compound & symmetry & method & remark & result \\
\hline
rhombohedral Hg5S2Se3 & R3m & PET-OMAD-S (machine-learned potential) & - & unit cell volume (hexagonal axes) 821.7 Å³; number of formula units Z 3 \\
tetragonal Cu2O4SiZn & I-42m & r²SCAN & - & unit cell volume 177.9 Å³; number of formula units Z 2; volume per atom 11.12 Å³ \\
cubic Cu4PtYb & F-43m & r²SCAN & - & cell volume 338.4 Å³; number of formula units Z 4; volume per atom 14.10 Å³ \\
Ba2FeAs2 & Ibam & r2SCAN+rVV10 & - & cell volume V (Z = 4) 593.0 Å³; volume per atom 29.65 Å³ \\
Pt3Be & Pm-3m & r²SCAN & - & volume of the unit cell (4 atoms) 55.48 Å³; volume per atom 13.87 Å³ \\
hexagonal Li7Si2 & P-6m2 & r²SCAN & - & unit-cell volume 133.2 Å³; number of formula units Z 1 \\
rhombohedral SSiTe & R-3m & optB86b-vdW & - & unit cell volume (hexagonal axes, 18 atoms) 405.3 Å³ \\
cubic CaN8 & Im-3m & r²SCAN & - & unit cell volume (18 atoms) 344.9 Å³ \\
monoclinic BiGe2Hg2P3 & C2 & HSE06 & - & unit cell volume 399.4 Å³; number of atoms in the cell 16 \\
La3IrO7 & Cmcm & r²SCAN & - & cell volume V (Z = 4) 638.4 Å³ \\
tetragonal CNTiZr & P4/mmm & MACE-MPA-0 (machine-learned potential) & - & volume of the unit cell 45.35 Å³; number of atoms in the cell 4; volume per atom 11.34 Å³ \\
face-centered cubic sodium & - & PBE+D3(BJ) & - & volume of the conventional unit cell (4 atoms) 133.7 Å³; volume per atom 33.43 Å³ \\
zinc-blende copper(I) bromide & - & MACE-MPA-0 (machine-learned potential) & - & unit cell volume 189.8 Å³; number of atoms in the cell 8 \\
V2Nb2CN3 & Amm2 & r²SCAN & - & unit cell volume 158.0 Å³; number of formula units Z 2 \\
Bi2GeTe4 & R-3m & vdW-DF-cx & - & conventional cell volume (hexagonal axes) 664.6 Å³; number of formula units Z 3 \\
trigonal Cd6Ni2Pt & P-3m1 & MACE-MPA-0 (machine-learned potential) & - & conventional cell volume 162.3 Å³; number of atoms in the cell 9 \\
anticotunnite lithium oxide & - & r²SCAN & - & unit cell volume 90.72 Å³; number of atoms in the cell 12 \\
monoclinic Cu2SiTe3 & Cc & r²SCAN & - & unit cell volume 623.8 Å³; number of atoms in the cell 24 \\
MnCuGa2 & P4/mmm & r²SCAN & - & cell volume (Z = 1) 54.16 Å³ \\
cubic Ba2HfO6Ti & Fm-3m & HSE06 & - & conventional cell volume 540.4 Å³; number of formula units Z 4 \\
orthorhombic Mo3S8W & Imm2 & r2SCAN+rVV10 & - & cell volume V (24 atoms) 433.8 Å³; volume per atom 18.07 Å³ \\
hexagonal Ni5Te & P-62m & r²SCAN & - & volume of the conventional unit cell (6 atoms) 71.52 Å³ \\
triclinic InS2Se & P1 & rVV10 & - & volume of the conventional unit cell 213.7 Å³; number of atoms in the cell 8; volume per atom 26.72 Å³ \\
cubic AgCuRhZn & F-43m & r²SCAN & - & cell volume 220.2 Å³; number of formula units Z 4 \\
tolbachite (CuCl2) & C2/m & r2SCAN0 & - & unit cell volume 137.1 Å³; number of formula units Z 2; volume per atom 22.85 Å³ \\
monoclinic Hg2I6Pb & C2/c & r2SCAN+rVV10 & - & volume of the conventional unit cell 1489 Å³; number of formula units Z 4; volume per atom 41.35 Å³ \\
tetragonal mercury tungstate & I4_1/a & r2SCANh & - & volume of the unit cell (24 atoms) 311.0 Å³ \\
tetragonal Al6NbRh4Ta & I4/mmm & HSE06 & - & unit-cell volume 341.2 Å³; number of atoms in the cell 24 \\
triclinic F20H4NNa3Si2 & P1 & r²SCAN & - & unit cell volume 361.8 Å³; number of formula units Z 1 \\
cubic MgRh2Ta & Fm-3m & PBEsol & - & conventional cell volume 240.8 Å³; number of formula units Z 4 \\
hexagonal C2SiW & P6_3mc & PW91 & - & unit cell volume 94.60 Å³; number of atoms in the cell 8; volume per atom 11.83 Å³ \\
triclinic PdS6Zr2 & P-1 & PET-MAD-S 1.6 (machine-learned potential) & doubtful: it relaxed to a cell whose proportions differ from the given one's by over 8% & conventional cell volume (Z = 1) 201.5 Å³ \\